DFT results

| crystal | space group | functional | average vibrational frequency of the strontium atoms [cm⁻¹] | average vibrational frequency of the calcium atoms [cm⁻¹] | average vibrational frequency of the oxygen atoms [cm⁻¹] |
|---|---|---|---|---|---|
| ordered Sr₀.₅Ca₀.₅O | P4/mmm | r²SCAN | 164 | 198 | 312 |